Calculated properties

Compound & Space group & Case & Method & Remark & Result \\
\hline
Rb2CsNbO4 & I-42m & - & HSE06 & doubtful & hole eff. mass (directional harmonic avg.) 3.067 m_0 \\
monoclinic Sn₂H₂Cl₄ & P2₁/c & P = 1 GPa & r2SCAN+rVV10 & - & hole eff. mass (directional harmonic avg.) 1.709 m_0 \\
orthorhombic Ca₂Al₂Se₅ & Ima2 & - & PBEsol & doubtful & hole eff. mass (directional harmonic avg.) 0.522 m_0 \\
CsRb2Mg12As9 & Cmmm & - & PBEsol & - & hole eff. mass (directional harmonic avg.) 0.794 m_0; ΔE_mix vs. P4/mmm CsMg₄As₃ and P4/mmm RbMg₄As₃ 0.558 meV per atom \\
tetragonal gallium vanadate & I4₁/a & - & r2SCAN & - & hole eff. mass (directional harmonic avg.) 2.542 m_0 \\
ScGaBr6 & Fm-3m & - & mTASK & doubtful & hole eff. mass (directional harmonic avg.) 1.144 m_0 \\
tetragonal Ba₂PtSe & P4/mmm & - & TASK & doubtful & hole eff. mass (directional harmonic avg.) 0.560 m_0 \\
monoclinic NiPtGeO₆ & Cm & - & mBEEF & - & hole eff. mass (directional harmonic avg.) 2.969 m_0 \\
rhombohedral LiRhS₂ & R-3m & - & mTASK & - & hole eff. mass (directional harmonic avg.) 1.365 m_0 \\
monoclinic Fr₄Mg₂Se₃O & Cm & - & MS2 & - & hole eff. mass (directional harmonic avg.) 2.903 m_0 \\
CdHgZn2S4 & I-4 & - & LDA & - & hole eff. mass (directional harmonic avg.) 0.266 m_0 \\
tetragonal CsLiZnSe₂ & I-4m2 & - & LDA & - & hole eff. mass (directional harmonic avg.) 0.512 m_0 \\
monoclinic La₃AsS₃ & P2₁/m & +1.6% axial strain along [001] at fixed cross-section & PBEsol & doubtful: the gap is so narrow that the bands may be inverted & hole eff. mass (directional harmonic avg.) 0.827 m_0 \\
orthorhombic ordered SrSe₀.₂₅Te₀.₇₅ & Cmmm & - & PBEsol+D3 & - & hole eff. mass (directional harmonic avg.) 0.389 m_0 \\
Sn2ZnO3 & Pmn21 & sheet, 1 layer & HLE16 & doubtful & hole eff. mass (directional harmonic avg.) 2.857 m_0 \\
rhombohedral Pb₃HgSe₂Te₂ & R3m & - & r2SCAN & - & hole eff. mass (directional harmonic avg.) 0.533 m_0 \\